[PBEsol on HSE06 bands+SOC] wurtzite cadmium(II) selenide in P6₃mc, No. 186, conduction-band electrons: conductivity mass at 300 K (a) = 0.13 m_e, conductivity mass at 300 K (c) = 0.12 m_e